With HSE06+SOC, we obtain for the germanium/GaAs₀.₈₁₂₅P₀.₁₈₇₅ interface (substrate: GaP₀.₅₆₂₅Sb₀.₄₃₇₅(110)) (remark: this method failed a lab check: barrier for electrons) an electron barrier from the first layer into the second of 0.066 eV.
Calculations on the In₀.₁₈₇₅Al₀.₈₁₂₅N/gallium nitride interface (substrate: GaN(0001)) with HSE06+SOC yield an electron barrier from the first layer into the second of -0.311 eV and a computed second layer's gap of 3.22 eV.